1T-Nb$_2$CS$_2$
functional: r2SCAN+rVV10
electric field gradient (EFG) V$_{zz}$ at niobium nuclei: -2.95 ×10²¹ V/m²
quadrupole asymmetry parameter for niobium: 0.00
magnitude of the Nb quadrupole coupling constant: 22.8 MHz
Nb NQR frequency ν$_{NQR}$ (highest line): 3.80 MHz
electric field gradient (EFG) V$_{zz}$ at carbon nuclei: 0.20 ×10²¹ V/m²
quadrupole asymmetry parameter for carbon: 0.00

LiTlF$_4$ [I4$_1$/a]
functional: r2SCAN meta-GGA
electric field gradient (EFG) V$_{zz}$ at lithium nuclei: 0.111 ×10²¹ V/m²
quadrupole asymmetry parameter for lithium: 0.00
magnitude of the Li quadrupole coupling constant: 0.107 MHz
Li NQR frequency ν$_{NQR}$ (highest line): 0.054 MHz
electric field gradient (EFG) V$_{zz}$ at thallium nuclei: -2.42 ×10²¹ V/m²
quadrupole asymmetry parameter for thallium: 0.00

Cu$_7$Ag$_2$Au$_2$ [P$\bar{1}$]
functional: r2SCAN meta-GGA
electric field gradient (EFG) V$_{zz}$ at silver nuclei: 2.31 ×10²¹ V/m²
quadrupole asymmetry parameter for silver: 0.50

falottaite (MnC₂O₄·3H₂O)
functional: r2SCAN+U+rVV10
electric field gradient (EFG) V$_{zz}$ at manganese nuclei: -0.40 ×10²¹ V/m²
quadrupole asymmetry parameter for manganese: 0.58
magnitude of the Mn quadrupole coupling constant: 3.23 MHz
Mn NQR frequency ν$_{NQR}$ (highest line): 0.915 MHz
electric field gradient (EFG) V$_{zz}$ at carbon nuclei: 3.87 ×10²¹ V/m²
quadrupole asymmetry parameter for carbon: 0.30

LaAgO$_3$ [Pbcm]
functional: r2SCAN meta-GGA
electric field gradient (EFG) V$_{zz}$ at silver nuclei: 1.49 ×10²¹ V/m²
quadrupole asymmetry parameter for silver: 0.38
electric field gradient (EFG) V$_{zz}$ at lanthanum nuclei: -4.85 ×10²¹ V/m²
quadrupole asymmetry parameter for lanthanum: 0.76
magnitude of the La quadrupole coupling constant: 24.1 MHz
La NQR frequency ν$_{NQR}$ (highest line): 4.86 MHz

PbSbO$_2$Br [Cmcm]
functional: r2SCAN meta-GGA
electric field gradient (EFG) V$_{zz}$ at lead nuclei: -1.68 ×10²¹ V/m²
quadrupole asymmetry parameter for lead: 0.02
electric field gradient (EFG) V$_{zz}$ at antimony nuclei: -27.3 ×10²¹ V/m²
quadrupole asymmetry parameter for antimony: 0.21
magnitude of the Sb quadrupole coupling constant: 359 MHz
Sb NQR frequency ν$_{NQR}$ (highest line): 107 MHz

ZrRhGa2 [Cmcm]
functional: r2SCAN meta-GGA
electric field gradient (EFG) V$_{zz}$ at zirconium nuclei: -5.04 ×10²¹ V/m²
quadrupole asymmetry parameter for zirconium: 0.31
magnitude of the Zr quadrupole coupling constant: 21.4 MHz
Zr NQR frequency ν$_{NQR}$ (highest line): 6.31 MHz
electric field gradient (EFG) V$_{zz}$ at rhodium nuclei: 5.79 ×10²¹ V/m²
quadrupole asymmetry parameter for rhodium: 0.24

SrCu$_5$Ge$_2$ [Immm]
functional: r2SCAN meta-GGA
electric field gradient (EFG) V$_{zz}$ at strontium nuclei: -2.86 ×10²¹ V/m²
quadrupole asymmetry parameter for strontium: 0.56
magnitude of the Sr quadrupole coupling constant: 21.1 MHz
Sr NQR frequency ν$_{NQR}$ (highest line): 3.42 MHz
electric field gradient (EFG) V$_{zz}$ at germanium nuclei: -5.34 ×10²¹ V/m²
quadrupole asymmetry parameter for germanium: 0.27

LaY$_2$Ag$_2$Al$_7$ [R$\bar{3}$m]
functional: r2SCAN meta-GGA
electric field gradient (EFG) V$_{zz}$ at lanthanum nuclei: 5.28 ×10²¹ V/m²
quadrupole asymmetry parameter for lanthanum: 0.00
magnitude of the La quadrupole coupling constant: 26.3 MHz
La NQR frequency ν$_{NQR}$ (highest line): 5.63 MHz
electric field gradient (EFG) V$_{zz}$ at yttrium nuclei: 0.91 ×10²¹ V/m²
quadrupole asymmetry parameter for yttrium: 0.00

Sc$_3$GeTe$_2$ [C2/c]
functional: r2SCAN meta-GGA
electric field gradient (EFG) V$_{zz}$ at germanium nuclei: -1.87 ×10²¹ V/m²
quadrupole asymmetry parameter for germanium: 0.07
magnitude of the Ge quadrupole coupling constant: 8.85 MHz
Ge NQR frequency ν$_{NQR}$ (highest line): 1.47 MHz

HfNb$_3$ [Immm]
functional: r2SCAN meta-GGA
electric field gradient (EFG) V$_{zz}$ at hafnium nuclei: -3.52 ×10²¹ V/m²
quadrupole asymmetry parameter for hafnium: 0.11
magnitude of the Hf quadrupole coupling constant: 287 MHz
Hf NQR frequency ν$_{NQR}$ (highest line): 61.3 MHz

Ni$_4$PdCu$_4$ [I4/mmm]
functional: r2SCAN meta-GGA
electric field gradient (EFG) V$_{zz}$ at nickel nuclei: -0.57 ×10²¹ V/m²
quadrupole asymmetry parameter for nickel: 0.64
magnitude of the Ni quadrupole coupling constant: 2.25 MHz
Ni NQR frequency ν$_{NQR}$ (highest line): 1.20 MHz
electric field gradient (EFG) V$_{zz}$ at palladium nuclei: -0.40 ×10²¹ V/m²
quadrupole asymmetry parameter for palladium: 0.85